{"compound": "CaLa2Zn", "space_group": "P4/mmm", "system": "-1.6% biaxial strain in the (100) plane", "method": "DFT (r2SCAN)", "lowest q = 0 optical phonon frequency ν_opt (minus sign if imaginary) [1/cm]": 71.90}
{"compound": "VKSe2", "space_group": "R-3m", "method": "DFT (r2SCAN)", "main component Vzz of the EFG tensor at K [×10²¹ V/m²]": -2.45, "asymmetry parameter of the electric field gradient at K": 0.00, "absolute value of the nuclear quadrupole coupling constant of potassium [MHz]": 3.58, "highest ν_NQR(K) [MHz]": 1.79, "main component Vzz of the EFG tensor at V [×10²¹ V/m²]": 7.23, "asymmetry parameter of the electric field gradient at V": 0.00}
{"compound": "CsO4Br", "space_group": "I4_1/amd", "method": "MACE-MPA-0 (machine-learned potential)", "E_form [eV/atom]": -0.62}
{"compound": "WNbO4", "space_group": "Cmmm", "method": "OFR2", "average DOS within approximately ±0.2 eV of the Fermi level [states/eV per atom]": 0.497}
{"compound": "Ti3O13P3", "space_group": "P2_1/m", "method": "r2SCAN+U", "avg. Bader charge (Ti) [e]": 2.34, "avg. Bader charge (P) [e]": 3.90, "avg. Bader charge (O) [e]": -1.44}
{"compound": "Th4N2Bi2SO", "space_group": "C222", "system": "+1% biaxial strain in the (100) plane", "method": "DFT-PBEsol", "strain energy [meV/atom]": 2.195, "mean in-plane stress (negative in compression) [GPa]": 1.626}
{"compound": "Rb2Mg3PaF12", "space_group": "R-3m", "method": "DFT (r2SCAN)", "minimum Mg–F interatomic distance [Å]": 1.95, "minimum Pa–F interatomic distance [Å]": 2.30, "minimum Rb–F interatomic distance [Å]": 2.76}
{"compound": "LaScPd2", "space_group": "P4/mmm", "method": "DFT (r2SCAN)", "elastic tensor component C11 [GPa]": 114, "elastic tensor component C12 [GPa]": 70.4, "elastic tensor component C13 [GPa]": 78.6, "elastic tensor component C33 [GPa]": 149, "elastic tensor component C44 [GPa]": 16.2, "elastic tensor component C66 [GPa]": 34.0}
{"compound": "OsCoSrO6", "space_group": "P312", "method": "r2SCAN+U shifted to the HSE06 gap", "calculated blueshift of the absorption onset from the bandgap [eV]": 0.09, "threshold energy for direct absorption of 10 per micrometer [eV]": 2.22, "absorption coefficient at 589 nm from direct transitions [per μm]": 2.8, "η_max of an ideal 0.5 μm thick solar cell (direct transitions only) [%]": 23.0}
{"compound": "NiHf4N2", "space_group": "Cmcm", "method": "DFT (r2SCAN)", "absolute value of the nuclear quadrupole coupling constant of nitrogen [MHz]": 0.159, "highest ν_NQR(N) [MHz]": 0.158}
{"compound": "LaCuSe2", "space_group": "P21/c", "method": "HSE06 with spin–orbit coupling", "conductivity-to-relaxation-time ratio (undoped, most conductive direction, 900 K) [×10¹⁸ per Ω m s]": 0.00018, "σ2/τ (undoped, 900 K) [×10¹⁸ per Ω m s]": 0.00013, "σ/τ (no doping, third principal direction, T = 900 K) [×10¹⁸ per Ω m s]": 6.9e-05}
{"compound": "TiPSe", "space_group": "Immm", "method": "r2SCAN+SOC", "average DOS within approximately ±0.2 eV of the Fermi level [states/eV per atom]": 0.169}
{"compound": "wurtzite BeO", "space_group": "P6_3mc", "system": "O vacancy (V_O)", "method": "DD-RSH-CAM", "remark": "further charges may be stable", "no-phonon line energy for electron trapping by the defect in charge state +1 [eV]": 5.99, "structural relaxation energy after a defect of charge +1 captures an electron [eV]": 1.85, "mean phonon energy Eph for capture of an electron by the +1 charge state [meV]": 92, "lower bound on the HR factor for electron capture at charge +1": 20.1, "classical barrier for nonradiative electron capture in the +1 charge state [eV]": 2.31, "free-to-bound emission peak (radiative electron capture, initial q = +1) [eV]": 4.14}
{"compound": "double perovskite WCoBa2O6", "method": "DFT (r2SCAN)", "E_form [eV/atom]": -2.63}
{"compound": "AuSrF4", "space_group": "I4/mcm", "method": "DFT (r2SCAN)", "E_form [eV/atom]": -2.63}
{"compound": "Pt2CoW", "space_group": "I4/mmm", "method": "DFT (r2SCAN)", "N(EF) including spin-orbit coupling [per eV per atom]": 0.78, "atomisation energy per atom including spin-orbit effects [eV/atom]": 5.77}
{"compound": "In4Pd2Sc", "space_group": "P4/mmm", "method": "DFT (r2SCAN)", "phonon-limited resistivity at 300 K along the most conductive direction (r2SCAN, with any spin-orbit correction) [μΩ·cm]": 22.04}
{"compound": "Th2C2As", "space_group": "C2/c", "method": "DFT (r2SCAN)", "density [g/cm³]": 9.13, "energy above the convex hull of competing phases [meV/atom]": -47, "energy of cohesion [eV/atom]": 6.92, "density of states at the Fermi energy [per eV per atom]": 0.16}
{"compound": "LuBaIO6", "space_group": "P312", "method": "DFT (r2SCAN)", "electron density-of-states effective mass [m_e]": 0.60, "effective density of states for electrons at T = 300 K [cm^-3]": 1.2e+19, "energy offset of the second conduction band from the first [eV]": 3.96, "effective mass of a hole (m*h) [m_e]": 9.1, "hole DOS mass mdh [m_e]": 16, "effective density of states at the valence band edge at 300 K [cm^-3]": 1.7e+21}
{"compound": "In2BiCsBr6", "space_group": "R3", "method": "AM05", "atomic volume [Å^3/atom]": 42.3}
{"compound": "(110)-oriented B2PAs surface", "space_group": "I-42d", "system": "9.8 Å film", "method": "HISS", "surface electron affinity χ [eV]": 4.58}
{"compound": "Ir3Rh3W2", "space_group": "P-6m2", "method": "DFT (r2SCAN)", "E_form [eV/atom]": -0.34}
{"compound": "thortveitite (Sc2Si2O7)", "space_group": "C2/m", "method": "DFT-PBEsol", "elastic Debye temperature θD [K]": 682.5}
{"compound": "Au2MgF8", "space_group": "C2/m", "system": "-3% biaxial strain in the (001) plane", "method": "rVV10", "lowest q = 0 optical phonon frequency ν_opt (minus sign if imaginary) [1/cm]": -31.18}
{"compound": "GaKBr4", "space_group": "R3c", "method": "hybrid DFT (HSE06)", "calculated Eg (direct) [eV]": 4.91, "calculated fundamental gap including spin–orbit effects [eV]": 4.76, "calculated smallest direct gap including spin–orbit coupling (SOC) [eV]": 4.76}
{"compound": "melilite-type ZnBa2Ge2O7", "system": "positive charge carriers (holes)", "method": "r2SCAN with spin–orbit coupling", "S (600 K, doping 1e+18 cm⁻³) [μV/K]": 752, "S (600 K, doping 1e+19 cm⁻³) [μV/K]": 554, "S (600 K, doping 1e+20 cm⁻³) [μV/K]": 358, "S (600 K, doping 1e+21 cm⁻³) [μV/K]": 181}
{"compound": "(101)-oriented TiCu4Te4 surface", "space_group": "I-42m", "method": "r2SCAN+rVV10", "surface formation energy [J/m²]": 0.62}
{"compound": "NaKS", "space_group": "Pnma", "system": "N incorporated on the S sublattice (N_S)", "method": "hybrid DFT (HSE06)", "charge-state transition level (2+/+) referenced to the VBM [eV]": 0.95, "charge-state transition level (2+/+) under the CBM [eV]": 2.66, "charge-state transition level (+/0) referenced to the VBM [eV]": 1.32, "charge-state transition level (+/0) under the CBM [eV]": 2.29, "charge-state transition level (0/-) referenced to the VBM [eV]": 2.91, "charge-state transition level (0/-) under the CBM [eV]": 0.71}
{"compound": "I4/mcm CuAl2(110) on Pm-3m ScF3(100)", "method": "r2SCAN+rVV10", "shortest nearest-neighbor distance across the interface [Å]": 1.77, "interface dipole [eV]": 0.06}
{"compound": "Zn3MgS3Te", "space_group": "P3m1", "system": "+6.75% shear strain between [0001] and [1-100]", "method": "DFT-PBEsol", "harmonic average of the effective mass of holes over crystal directions [m_e]": 0.294, "strain energy [meV/atom]": 5.146, "σ_shear [GPa]": 0.919}
{"compound": "GaTi5Sb3", "space_group": "P6_3/mcm", "method": "DFT (r2SCAN)", "plasma frequency ωp [eV]": 1.94, "√⟨v_F²⟩ [×10⁵ m/s]": 2.19, "product of electrical resistivity ρ and carrier mean free path λ [×10⁻¹⁶ Ω m²]": 32.0, "lowest free-carrier plasma energy [eV]": 1.90, "plasma frequency along the direction where it is highest [eV]": 2.01, "electrical resistivity times electron mean free path (ρ·λ) for transport along the best axis [×10⁻¹⁶ Ω m²]": 30.7}
{"compound": "Sn19Cu7Ba4", "space_group": "I-43m", "method": "r2SCAN+rVV10", "shear modulus [GPa]": 13, "Young's modulus E [GPa]": 37}